Computed values

Sr7Cu16MgO24 in P1, no. 1 | r2SCAN+U | unit cell volume: 622.6 Å³ | number of formula units Z: 1
GeSi7 in I-42m, no. 121 | DFT (PBE) | unit cell volume: 332.6 Å³ | number of formula units Z: 2
Bi12SnO20 in I23, no. 197 | HSE06 hybrid DFT | unit cell volume (Z = 2): 1088 Å³ | volume per atom: 16.48 Å³
AgCd2AlS4 in I-42m | r2SCAN meta-GGA | unit cell volume: 372.2 Å³ | number of formula units Z: 2
PtNiSi in F-43m | AM05 | cell volume V (12 atoms): 170.5 Å³
Cu2AgF4 in Cmmm | SevenNet-0 (machine-learned potential) | unit cell volume: 200.3 Å³ | number of formula units Z: 2 | volume per atom: 14.30 Å³
DyTiFe5Co6 in Imm2 | r2SCAN meta-GGA | cell volume V: 334.1 Å³ | number of atoms in the cell: 26
MgZrPd2Ga2 in P-3m1, no. 164 | r2SCAN meta-GGA | unit cell volume (Z = 1): 101.1 Å³
CsInF3 in Fm-3m, no. 225 | SevenNet-0 (machine-learned potential) | cell volume V (Z = 8): 870.0 Å³ | volume per atom: 21.75 Å³
V8Ga2C3N3 in P-3m1, no. 164 | r2SCAN meta-GGA | cell volume V (Z = 1): 165.9 Å³
Nb6NiPd in I4/mmm | r2SCAN meta-GGA | conventional cell volume (Z = 2): 268.2 Å³
BaAgO2 in Cmcm | r2SCAN+D3(BJ) | volume of the conventional unit cell (Z = 4): 283.1 Å³ | volume per atom: 17.69 Å³
MgLa2InN in P4/mmm, no. 123 | MS-B86bl | unit cell volume (Z = 1): 120.1 Å³
tetragonal WSi2 in I4/mmm | DFT (PBEsol) | volume of the unit cell: 80.28 Å³ | number of formula units Z: 2
Ta2Pd18In3Ga in I4/mmm | MACE-MPA-0 (machine-learned potential) | unit cell volume: 768.7 Å³ | number of formula units Z: 2
zinc-blende CdS in F-43m | DFT (PBE) | unit cell volume (8 atoms): 207.0 Å³
1T-CrTe2 | revTPSS | volume of the conventional unit cell (Z = 1): 75.48 Å³ | volume per atom: 25.16 Å³
PdAgSn4 in P4/mmm, no. 123 | DFT (PBEsol) | unit cell volume (6 atoms): 141.3 Å³
NaFeS2 in P41212, no. 92 | r2SCAN meta-GGA | volume of the conventional unit cell: 359.7 Å³ | number of formula units Z: 4
Zr3SnO8 in P-43m | DFT (PBEsol) | volume of the conventional unit cell (Z = 1): 133.3 Å³
Co2Ge in Pnma | r2SCAN meta-GGA | unit cell volume: 136.1 Å³ | number of atoms in the cell: 12
Ca4Pt2Pd in R-3m | r2SCAN+SOC | cell volume V (hexagonal axes, 21 atoms): 499.3 Å³
K3BiSbCl9 in P3m1 | PET-MAD-S 1.6 (machine-learned potential) | unit cell volume: 457.6 Å³ | number of atoms in the cell: 14
Ge3Hf3N8 in Pm, no. 6 | optB88-vdW | unit-cell volume (14 atoms): 209.4 Å³ | volume per atom: 14.95 Å³
SbSeBr in Pnma, no. 62 | r2SCAN+D4 | unit cell volume: 352.2 Å³ | number of atoms in the cell: 12
Sr2HgI4 in R-3m | DFT-LDA | unit-cell volume (hexagonal axes): 837.9 Å³ | number of atoms in the cell: 21
ordered Si0.75Sn0.25 in P-4m2, no. 115 | MACE-MPA-0 (machine-learned potential) | unit-cell volume (4 atoms): 95.90 Å³
Np2PuO6 in Immm | r2SCAN meta-GGA | cell volume V (Z = 2): 238.9 Å³
Nowotny–Juza LiZnN | HSEsol | unit cell volume: 112.1 Å³ | number of formula units Z: 4 | volume per atom: 9.340 Å³
CdCo2SnO6 in R3, no. 146 | PET-OMat-S (machine-learned potential) | unit cell volume (hexagonal axes, Z = 3): 327.7 Å³ | volume per atom: 10.92 Å³
GaAsO4 in C2221, no. 20 | HSE06 hybrid DFT | unit cell volume: 380.3 Å³ | number of formula units Z: 4
InNbS2 in P-6m2 | r2SCAN meta-GGA | unit cell volume (4 atoms): 80.64 Å³